First-principles data

- Ba3CaTi4O12 (barium calcium titanium oxide) (space group Amm2, No. 38): r²SCAN unit-cell volume 510.0 Å³, number of formula units Z 2
- rock salt niobium monocarbide (space group Fm-3m, No. 225): r²SCAN volume of the conventional unit cell (Z = 4) 90.05 Å³
- rock-salt MgSe (space group Fm-3m): WC unit cell volume (8 atoms) 166.0 Å³
- ZnNiMnTe3 (space group P21/m): r²SCAN+rVV10 unit-cell volume 293.4 Å³, number of atoms in the cell 12